Calculated properties

HSEsol predicts that Al2Co3Ge (space group P4/mmm) has a lowest zone-center optical phonon frequency (negative if imaginary) of 123.6 cm^-1. HSE06 hybrid DFT gives GaMnRh2 (space group Fm-3m) (+0.75% uniaxial strain along [001]) a lowest zone-center optical phonon frequency (negative if imaginary) of 187.3 cm^-1. DFT (PBEsol) predicts that HfMgN4TiZn (space group P2/m) (+2.4% biaxial strain in the (001) plane) has a lowest zone-center optical phonon frequency (negative if imaginary) of -228.3 cm^-1. r2SCAN meta-GGA gives RbK2LaBr6 (space group R3) (-0.5% biaxial strain in the (0001) plane) a lowest zone-center optical phonon frequency (negative if imaginary) of 34.82 cm^-1, a direction-averaged optical dielectric constant of 2.551, a directionally averaged long-wavelength refractive index of 1.597 and a refractive index difference ne − no of -0.001. r2SCAN meta-GGA predicts that Al2BaO4 (space group C2) (-3.6% uniaxial strain along [001]) has a lowest zone-center optical phonon frequency (negative if imaginary) of 59.05 cm^-1, a direction-averaged optical dielectric constant of 2.866 and a directionally averaged long-wavelength refractive index of 1.693. Measurements on unstrained Al2BaO4 (P63) find a refractive index of 1.683 (at 589 nm). DFT (PBEsol) predicts that AlIn5Ni2Rh4 (space group I4/mmm) (on the lattice of Co4Ni2AlIn5) has a lowest zone-center optical phonon frequency (negative if imaginary) of 96.74 cm^-1. DFT (PBEsol) gives Pt2Ta (space group Immm) a lowest zone-center optical phonon frequency (negative if imaginary) of 109.6 cm^-1. vdW-DF2 gives AgCaNi2Zn2 (space group P-3m1) a lowest zone-center optical phonon frequency (negative if imaginary) of 81.00 cm^-1. Stillinger-Weber (force field) gives Cd2Hg2ZnS5 (space group I-4m2) (-1.5% biaxial strain in the (001) plane) a lowest zone-center optical phonon frequency (negative if imaginary) of 42.45 cm^-1. PET-OMat-S (machine-learned potential) predicts that S2Se3TeZn6 (space group P3m1) has a lowest zone-center optical phonon frequency (negative if imaginary) of 28.42 cm^-1, an average lattice thermal conductivity at 300 K of 7.431 W/mK, a lattice thermal conductivity κ⊥ (normal to c) at 300 K of 7.966 W/mK, a κL,c(300 K) of 6.362 W/mK and an average κL at 300 K (isotopically pure) of 7.683 W/mK. DFT (PBEsol) gives SnCd2Te3 (space group Pmn21) a lowest zone-center optical phonon frequency (negative if imaginary) of 10.61 cm^-1. r2SCAN meta-GGA gives YIn4P5 (space group I-4m2) a lowest zone-center optical phonon frequency (negative if imaginary) of 37.46 cm^-1. r2SCAN meta-GGA predicts that AgAuBa2O4 (space group C2/m) has a lowest zone-center optical phonon frequency (negative if imaginary) of 40.12 cm^-1. HSE06 hybrid DFT predicts that fluorite-type CoSi2 (space group Fm-3m) (+6.75% shear strain between [110] and [001]) has a lowest zone-center optical phonon frequency (negative if imaginary) of 319.1 cm^-1. r²SCAN+D4 predicts that Cl4I2Rb2Se (space group I4/m) has a lowest zone-center optical phonon frequency (negative if imaginary) of 16.71 cm^-1, a direction-averaged optical dielectric constant of 4.233, a directionally averaged long-wavelength refractive index of 2.057 and a refractive index difference ne − no of 0.379. DFT (PBEsol) predicts that CaCo2O6 (space group P-31m) has a lowest zone-center optical phonon frequency (negative if imaginary) of 178.2 cm^-1. PET-MAD-S 1.6 (machine-learned potential) predicts that As2CaCdRb2 (space group P-4m2) has a lowest zone-center optical phonon frequency (negative if imaginary) of 63.28 cm^-1, an average lattice thermal conductivity at 300 K of 1.314 W/mK, a lattice thermal conductivity κ⊥ (normal to c) at 300 K of 1.515 W/mK, a κL,c(300 K) of 0.913 W/mK and an average κL at 300 K (isotopically pure) of 1.327 W/mK. HSE06 hybrid DFT gives BaSr2As2 (space group P-3m1) a lowest zone-center optical phonon frequency (negative if imaginary) of 66.87 cm^-1. r2SCAN meta-GGA gives CdPb2Se2Te (space group P-3m1) a lowest zone-center optical phonon frequency (negative if imaginary) of 33.07 cm^-1. DFT (PBEsol) predicts that Ir2PdZr (space group P4/mmm) has a lowest zone-center optical phonon frequency (negative if imaginary) of 128.9 cm^-1, a basal-plane resistivity due to electron-phonon scattering at 300 K of 9.961 μΩ cm, a phonon-induced electrical resistivity in the c direction at 300 K of 11.76 μΩ cm, a λep of 0.285 and an electron mean free path (EMFP) at 300 K of 10.33 nm. r²SCAN+rVV10 gives Ge3SeSnTe3 (space group Pm) (-0.5% biaxial strain in the (001) plane) a lowest zone-center optical phonon frequency (negative if imaginary) of 24.60 cm^-1. DFT (PBEsol) predicts that CHfSbZr (space group P-6m2) has a lowest zone-center optical phonon frequency (negative if imaginary) of 66.67 cm^-1, a basal-plane resistivity due to electron-phonon scattering at 300 K of 18.17 μΩ cm, a phonon-induced electrical resistivity in the c direction at 300 K of 34.74 μΩ cm, a λep of 0.484 and an electron mean free path (EMFP) at 300 K of 6.080 nm. EAM (force field) predicts that FeCoNi4 (space group P21/m) has a lowest zone-center optical phonon frequency (negative if imaginary) of 111.7 cm^-1. AM05 gives FeHfNiSi2 (space group I-4m2) (-2.4% uniaxial strain along [001]) a lowest zone-center optical phonon frequency (negative if imaginary) of 140.6 cm^-1. r2SCAN meta-GGA gives La6BiPSe4 (space group C2/m) a lowest zone-center optical phonon frequency (negative if imaginary) of 69.83 cm^-1. DFT (PBEsol) predicts that Hg3Pt2Sr (space group P6/mmm) has a lowest zone-center optical phonon frequency (negative if imaginary) of 20.25 cm^-1. MACE-MPA-0 (machine-learned potential) gives GaPtSc (space group P6_3/mmc) (on the lattice of TiPtGa) a lowest zone-center optical phonon frequency (negative if imaginary) of 77.00 cm^-1. HSE06 hybrid DFT gives GeP2 (space group Pa-3) a lowest zone-center optical phonon frequency (negative if imaginary) of 94.63 cm^-1. rVV10 predicts that SSe3Sn2 (space group P-3m1) (on the lattice of Pt2SSe3) has a lowest zone-center optical phonon frequency (negative if imaginary) of 62.22 cm^-1. MACE-MPA-0 (machine-learned potential) predicts that InRh2Ti (space group Fm-3m) (on the lattice of MgRh2In) has a lowest zone-center optical phonon frequency (negative if imaginary) of 139.1 cm^-1. HSE06 hybrid DFT predicts that Ca2TaO4 (space group I4/mmm) (at 2 GPa) has a lowest zone-center optical phonon frequency (negative if imaginary) of -46.62 cm^-1. HSE06 hybrid DFT gives HfTi3Mo2Pt2 (space group I4mm) (+2.4% biaxial strain in the (110) plane) a lowest zone-center optical phonon frequency (negative if imaginary) of 60.70 cm^-1.